{"compound": "ZrGe2O6", "space_group": "P-31m", "method": "derived from HSE06, and from the Bethe-Salpeter equation (on r2SCAN's bands, from G0W0's gap), with any spin-orbit correction", "photon energy of the first bright exciton, with its try's spin-orbit shift [eV]": 5.42}